[r2SCAN+rVV10] C₁₃H₁₈N₄O₂ in P1̄, No. 2: energy above the convex hull = 189 meV atom⁻¹, cohesive energy = 4.68 eV per atom, ρ = 1.40 g/cc
[r2SCAN+rVV10] CeLi₂Cs₂S₄ in C2/m, No. 12: energy above the convex hull = 0.0 meV atom⁻¹, cohesive energy = 4.14 eV per atom, ρ = 3.88 g/cc
[r2SCAN] InLi₄F₇ in F4̄3m, No. 216: energy above the convex hull = 18 meV atom⁻¹, cohesive energy = 4.28 eV per atom, ρ = 3.01 g/cc
[r2SCAN+rVV10] SnNaCsBr₆ in P312, No. 149: energy above the convex hull = 78 meV atom⁻¹, cohesive energy = 2.85 eV per atom, ρ = 3.54 g/cc, energy of formation including the spin-orbit interaction = -1.261 eV per atom